With r²SCAN, we obtain for Sb2O3 (R3m) a net magnetic moment of 0.00 μB/formula unit.
With MGGAC, we obtain for Al₅Fe₄Ir (P4/mmm, no. 123) (remark: another spin order may be lower) a total magnetic moment of 7.56 μB/formula unit.
With r2SCAN+rVV10, we obtain for CsMgHF2 (P4/mmm) a total magnetic moment per formula unit of 0.00 μB.
Calculations on HoIn₂O₆Tb (Pmc2₁, no. 26) with r²SCAN (remark: 4f moments left out) yield a total spin moment of 0.00 μB per formula unit.
Calculations on NaRaF3 (I4/mcm) with r2SCAN+rVV10 yield a magnetic moment of 0.00 μB per formula unit.
With GGA-PBE, we obtain for CrFe3 (P4/mmm) (remark: doubtful; another spin order may be lower) a total spin moment of 4.38 μB/formula unit.
Calculations on As₂GaGe (P-3m1, no. 164) with r2SCAN+rVV10 yield a net magnetic moment of 0.00 μB per formula unit.
With r²SCAN, we obtain for AgInSe₄Zn₂ (I-42m, no. 121) a net moment of 0.00 μB/formula unit.
With r2SCAN+rVV10, we obtain for Cl₂₄H₈₈O₄₀Sn₃Xe (P-1, no. 2) (remark: the magnetic order is undecided) a magnetic moment of 2.00 μB/formula unit.
With HSE, we obtain for Pb₂Rh₂U (I4/mmm, no. 139) a total moment μ_tot of 0.00 μB per formula unit.
With r²SCAN, we obtain for LiNaSi₂ (C2/c, no. 15) a magnetic moment of 0.00 μB per formula unit.
Calculations on Au₄FeMnZn₂ (P4/mmm, no. 123) with LDA (remark: another spin order may be lower) yield a total magnetic moment of 6.71 μB per formula unit.
Calculations on CeCs₂I₆Tl (Fm-3m, no. 225) with r2SCAN+U (remark: the magnetic order is undecided) yield a magnetic moment of 1.0 μB per formula unit.
Calculations on CuI (P3m1) with r2SCAN+rVV10 yield a net magnetic moment of 0.00 μB per formula unit.
Calculations on Cu3Au-type Cu₃Pt with r²SCAN yield a total magnetic moment of 0.00 μB/formula unit.
Calculations on Co2H (Pbcn) with r²SCAN yield a total magnetic moment per formula unit of 3.29 μB.
Calculations on Br₈HgMn₄ (R-3m, no. 166) with r2SCAN+U+rVV10 yield a total spin moment per formula unit of 20.00 μB.
Calculations on BaCuLi (P4/nmm, no. 129) with r²SCAN yield a magnetic moment of 0.00 μB/formula unit.
Calculations on PbSnTe2 (R-3m) with r2SCAN+rVV10 yield a total spin moment of 0.00 μB per formula unit.
With r2SCAN+rVV10, we obtain for NH4Na2I3 (Imm2) a total spin moment of 0.00 μB/formula unit.
With r2SCAN+U, we obtain for Fe8Si3O16 (P1) a net moment per formula unit of 26.00 μB.
Calculations on As₂BaCr₂ (I4/mmm, no. 139) with GGA-PBE yield a magnetic moment of 0.00 μB/formula unit.
With r²SCAN, we obtain for Be₄NaNbO₇ (P6₃mc, no. 186) a total magnetic moment of 0.00 μB per formula unit.
Calculations on AlCCrTi (P-6m2, no. 187) with r²SCAN yield a total magnetic moment per formula unit of 0.00 μB.
With r²SCAN, we obtain for TiIrP (P63mc) a net moment of 0.00 μB/formula unit.
With r2SCAN+rVV10, we obtain for NbOBrF2 (P21) a total magnetic moment of 0.00 μB/formula unit.
With r2SCAN+U, we obtain for Mn₃O₈P₂ (P2₁/c, no. 14) a magnetic moment of 5.00 μB/formula unit.
With r²SCAN, we obtain for VWP2 (P-3m1) a total spin moment of 0.00 μB per formula unit.
Calculations on MnRe (Pm-3m, no. 221) with r²SCAN yield a magnetic moment of 2.1 μB/formula unit.
Calculations on Ga₂LaTi₂ (I4/mmm, no. 139) with GGA-PBEsol (remark: another spin order may be lower) yield a magnetic moment of 1.53 μB per formula unit.
Calculations on Bi₃Mg₄ (P-3m1, no. 164) with r2SCAN+rVV10 yield a magnetic moment of 0.00 μB/formula unit.
With r²SCAN, we obtain for pyrochlore Gd₂O₇Ru₂ (remark: the magnetic order is undecided) a total spin moment per formula unit of 0.00 μB.